DFT results

palmierite-type Nb2Ba3O8 / HSE06 hybrid DFT / highest Γ-point phonon frequency without LO–TO splitting (HSE06): 875 cm^-1
Sb4S3 in Pnma, no. 62 / HSE06+D3 / highest Γ-point phonon frequency without LO–TO splitting (HSE06): 350 cm^-1 / HSE06 differential Raman cross section per unit volume of the most intense peak above 50 cm⁻¹: 26906.8 10⁻⁹ per cm and steradian / integrated intensity of the strongest Raman mode normalized to the total spectral area, calculated with HSE06: 30 % / total Raman scattering efficiency above 50 cm⁻¹ (HSE06, LO modes excluded): 89002.1 10⁻⁹ per cm and steradian / frequency of the highest-intensity Raman-active mode at the HSE06 level: 194 cm^-1